DFT results

## cubic Os2RbSe6 (space group Fd-3m)
MACE-MPA-0 (machine-learned potential) results
unit-cell volume: 2015 Å³
number of atoms in the cell: 72
volume per atom: 27.99 Å³

## rhombohedral Ta2HfN2 (space group R-3m)
r2SCAN meta-GGA results
cell volume V (hexagonal axes): 189.8 Å³
number of formula units Z: 3

## C6H12FeN8O8 (space group P-1)
r2SCAN+rVV10 results
cell volume V (35 atoms): 327.9 Å³

## trigonal PtMn2O6 (space group P-31m)
r2SCAN+U results
conventional cell volume (9 atoms): 86.04 Å³
volume per atom: 9.560 Å³

## chalcopyrite cadmium silicon diarsenide
DFT (PBEsol) results
unit-cell volume: 380.1 Å³
number of formula units Z: 4

## rhombohedral Cu3S2Se (space group R3m)
HSE06 hybrid DFT results
unit cell volume (hexagonal axes): 329.6 Å³
number of atoms in the cell: 18
volume per atom: 18.31 Å³

## orthorhombic ordered W0.5Mo0.5N (space group Imm2)
DFT (PBEsol) results
cell volume V (16 atoms): 159.7 Å³

## Ra2H2Te (space group I4/mmm)
r2SCAN+rVV10 results
unit cell volume (10 atoms): 289.4 Å³

## monoclinic Si7Ge (space group Cm)
DFT (PBEsol) results
volume of the unit cell: 325.3 Å³
number of formula units Z: 2

## triclinic Au3BiI4Br2 (space group P-1)
r2SCAN+rVV10 results
unit cell volume (10 atoms): 354.1 Å³
volume per atom: 35.41 Å³

## hexagonal Ga2CdAg3 (space group P-62m)
r2SCAN meta-GGA results
unit cell volume (Z = 1): 105.7 Å³

## trigonal ZrHf2Se3Te3 (space group P31m)
r2SCAN+D3(BJ) results
unit cell volume (Z = 1): 253.0 Å³
volume per atom: 28.11 Å³

## orthorhombic Al5Ru6Ta (space group Cmmm)
r2SCAN meta-GGA results
unit cell volume: 328.1 Å³
number of atoms in the cell: 24
volume per atom: 13.67 Å³

## orthorhombic Sr2PN3 (space group Cmcm)
r2SCAN meta-GGA results
cell volume (Z = 4): 362.6 Å³